crystal; space group; functional; remark; result
Li₃CuO₃; P4₂/mnm; r²SCAN+SOC; "The undoped crystal's own electrons and holes change the coefficient by 10 μV/K or more up to 10¹⁸ per cm³ at 900 K, and the second set's often at heavier doping and lower temperature too. Those values hang on the gap, and on giving electrons and holes the same relaxation time. r2SCAN usually makes a gap too narrow; The holes are so heavy that they may hop rather than move in bands, which the calculation assumes"; thermoelectric power of the undoped crystal at 900 K -659 μV K⁻¹
Bi₃SeS₃; P2₁/m; HSE06+SOC; -; "thermoelectric power of the undoped crystal at room temperature -2 μV K⁻¹; thermoelectric power of the undoped crystal at 600 K -5 μV K⁻¹; thermoelectric power of the undoped crystal at 900 K -9 μV K⁻¹"
Nb₃Sb₂Te₅; I4̄3m; r²SCAN+SOC; The undoped crystal's own electrons and holes change the coefficient by 10 μV/K or more up to 10¹⁹ per cm³ at 900 K, and the second set's often at heavier doping and lower temperature too. Those values hang on the gap, and on giving electrons and holes the same relaxation time. r2SCAN usually makes a gap too narrow. HSE06 gives these bands a gap of 1.17 eV; "thermoelectric power of the undoped crystal at 600 K -46 μV K⁻¹; thermoelectric power of the undoped crystal at 900 K 70 μV K⁻¹"
Cd₂Si₂AsP₃; C2; HSE06+SOC; -; "thermoelectric power of the undoped crystal along its lowest-resistivity direction at 900 K -343 μV K⁻¹; undoped Seebeck coefficient along the second-best conducting direction at 900 K -434 μV K⁻¹; intrinsic thermopower along the third most conductive direction at 900 K -236 μV K⁻¹"
CuHg2AlTe4; Pmn21; HSE06+SOC; -; "thermoelectric power of the undoped crystal parallel to the a axis at 900 K -296 μV K⁻¹; intrinsic Seebeck coefficient along the b axis at 600 K -506 μV K⁻¹; intrinsic Seebeck coefficient along the b axis at 900 K -343 μV K⁻¹; c-axis Seebeck coefficient αc (undoped, T = 600 K) -594 μV K⁻¹; c-axis Seebeck coefficient αc (undoped, T = 900 K) -386 μV K⁻¹"
Cu₂CdGeTeS₃; Cm; r²SCAN+SOC; The undoped crystal's own electrons and holes change the coefficient by 10 μV/K or more up to 10¹⁸ per cm³ at 600 K and up to 10¹⁹ at 900 K, and the second set's often at heavier doping and lower temperature too. Those values, of which some even have their sign reversed, hang on the gap, and on giving electrons and holes the same relaxation time. r2SCAN usually makes a gap too narrow. HSE06 gives these bands a gap of 1.17 eV; "thermoelectric power of the undoped crystal at room temperature -550 μV K⁻¹; thermoelectric power of the undoped crystal at 600 K -275 μV K⁻¹; thermoelectric power of the undoped crystal at 900 K -186 μV K⁻¹"
SrAgScS3; P21/m; r²SCAN+SOC; The undoped crystal's own electrons and holes change the coefficient by 10 μV/K or more up to 10¹⁸ per cm³ at 900 K, and the second set's often at heavier doping and lower temperature too. Those values hang on the gap, and on giving electrons and holes the same relaxation time. r2SCAN usually makes a gap too narrow. HSE06 gives these bands a gap of 1.61 eV; "thermoelectric power of the undoped crystal along its lowest-resistivity direction at 600 K 51 μV K⁻¹; thermoelectric power of the undoped crystal along its lowest-resistivity direction at 900 K 15 μV K⁻¹; undoped Seebeck coefficient along the second-best conducting direction at 600 K -670 μV K⁻¹; undoped Seebeck coefficient along the second-best conducting direction at 900 K -521 μV K⁻¹; intrinsic thermopower along the third most conductive direction at 600 K -391 μV K⁻¹; intrinsic thermopower along the third most conductive direction at 900 K -285 μV K⁻¹"
PtSnS; Pca2₁; HSE06+SOC; -; "thermoelectric power of the undoped crystal parallel to the a axis at 600 K -578 μV K⁻¹; thermoelectric power of the undoped crystal parallel to the a axis at 900 K -353 μV K⁻¹; intrinsic Seebeck coefficient along the b axis at 600 K 97 μV K⁻¹; intrinsic Seebeck coefficient along the b axis at 900 K 86 μV K⁻¹; c-axis Seebeck coefficient αc (undoped, T = 600 K) -522 μV K⁻¹; c-axis Seebeck coefficient αc (undoped, T = 900 K) -334 μV K⁻¹"
PrAsS; Pnma; HSE06; -; "thermoelectric power of the undoped crystal parallel to the a axis at room temperature 38 μV K⁻¹; thermoelectric power of the undoped crystal parallel to the a axis at 600 K -7 μV K⁻¹; thermoelectric power of the undoped crystal parallel to the a axis at 900 K -70 μV K⁻¹; intrinsic Seebeck coefficient along the b axis at 600 K -59 μV K⁻¹; intrinsic Seebeck coefficient along the b axis at 900 K -62 μV K⁻¹"
Ba₂Cu₂O₅; Pna2₁; r²SCAN+SOC; "The undoped crystal's own electrons and holes change the coefficient by 10 μV/K or more up to 10¹⁹ per cm³ at 900 K, and the second set's often at heavier doping and lower temperature too. Those values, of which some even have their sign reversed, hang on the gap, and on giving electrons and holes the same relaxation time. r2SCAN usually makes a gap too narrow; The holes are so heavy that they may hop rather than move in bands, which the calculation assumes"; thermoelectric power of the undoped crystal at 900 K -466 μV K⁻¹
In₂Te₂S; Imm2; r²SCAN+SOC; -; thermoelectric power of the undoped crystal at 900 K -492 μV K⁻¹
Ag₂GeP₂; I4̄2d; HSE06+SOC; -; "thermoelectric power of the undoped crystal parallel to the a axis at room temperature -208 μV K⁻¹; thermoelectric power of the undoped crystal parallel to the a axis at 600 K -148 μV K⁻¹; thermoelectric power of the undoped crystal parallel to the a axis at 900 K -126 μV K⁻¹; c-axis Seebeck coefficient αc (undoped, T = 300 K) 383 μV K⁻¹; c-axis Seebeck coefficient αc (undoped, T = 600 K) 244 μV K⁻¹; c-axis Seebeck coefficient αc (undoped, T = 900 K) 192 μV K⁻¹"
chalcopyrite-ordered InGaAs₂; -; r²SCAN+SOC; The undoped crystal's own electrons and holes change the coefficient by 10 μV/K or more up to 10¹⁸ per cm³ at 600 K and up to 10¹⁹ at 900 K, and the second set's often at heavier doping and lower temperature too. Those values, of which some even have their sign reversed, hang on the gap, and on giving electrons and holes the same relaxation time. r2SCAN usually makes a gap too narrow. HSE06 gives these bands a gap of 0.80 eV; "thermoelectric power of the undoped crystal at room temperature -601 μV K⁻¹; thermoelectric power of the undoped crystal at 600 K -287 μV K⁻¹; thermoelectric power of the undoped crystal at 900 K -185 μV K⁻¹"
SnSe₅; C2/m; HSE06+SOC; -; "thermoelectric power of the undoped crystal at 600 K -211 μV K⁻¹; thermoelectric power of the undoped crystal at 900 K -190 μV K⁻¹"
Sb₂AsS₂; C2/m; r²SCAN+SOC; The undoped crystal's own electrons and holes change the coefficient by 10 μV/K or more up to 10¹⁸ per cm³ at 600 K and up to 10¹⁹ at 900 K, and the second set's often at heavier doping and lower temperature too. Those values, of which some even have their sign reversed, hang on the gap, and on giving electrons and holes the same relaxation time. r2SCAN usually makes a gap too narrow. HSE06 gives these bands a gap of 0.59 eV; "thermoelectric power of the undoped crystal along its lowest-resistivity direction at room temperature -442 μV K⁻¹; thermoelectric power of the undoped crystal along its lowest-resistivity direction at 600 K -280 μV K⁻¹; thermoelectric power of the undoped crystal along its lowest-resistivity direction at 900 K -232 μV K⁻¹; undoped Seebeck coefficient along the second-best conducting direction at room temperature 464 μV K⁻¹; undoped Seebeck coefficient along the second-best conducting direction at 600 K 297 μV K⁻¹; undoped Seebeck coefficient along the second-best conducting direction at 900 K 223 μV K⁻¹"
ZrS3; Cmcm; r²SCAN+SOC; The undoped crystal's own electrons and holes change the coefficient by 10 μV/K or more up to 10¹⁸ per cm³ at 900 K, and the second set's often at heavier doping and lower temperature too. Those values hang on the gap, and on giving electrons and holes the same relaxation time. r2SCAN usually makes a gap too narrow. HSE06 gives these bands a gap of 1.82 eV; thermoelectric power of the undoped crystal at 900 K -334 μV K⁻¹